Crystal	Space group	Functional	Result
Mg3RuZn8	P3m1, no. 156	DFT (r2SCAN)	number of electrons in occupied 4d states per Ru atom 8.0; occupied Ru 4d band center relative to the Fermi level -1.83 eV; number of electrons in occupied 3d states per Zn atom 10; occupied Zn 3d band center relative to the Fermi level -8.06 eV
C10H14F3NO3S	P21, no. 4	r2SCAN+rVV10	number of electrons in occupied 2p states per N atom 3.8; occupied N 2p band center relative to the valence band maximum -4.82 eV; number of electrons in occupied 3p states per S atom 2.6; occupied S 3p band center relative to the valence band maximum -4.81 eV; number of electrons in occupied 2p states per F atom 5.1; occupied F 2p band center relative to the valence band maximum -6.75 eV